* Mg3Cr4P6O24 [P-1]: r2SCAN+U shear modulus 75.7 GPa, Young's modulus 192 GPa, Poisson ratio 0.27, density 3.54 g/cm³, hydrostatic bulk modulus 135 GPa, universal anisotropy index 0.51
* Al4Sc2Ba6O15 [P2/c]: DFT (r2SCAN) shear modulus 63.3 GPa, Young's modulus 159 GPa, Poisson ratio 0.25, density 5.19 g/cm³, hydrostatic bulk modulus 105 GPa, universal anisotropy index 0.41
* Sc2Mn3Te3O18 [R32]: r2SCAN+rVV10 shear modulus 75 GPa, Young's modulus 191 GPa
* Ba10P6O24S [P-3]: DFT (r2SCAN) shear modulus 30 GPa, Young's modulus 78 GPa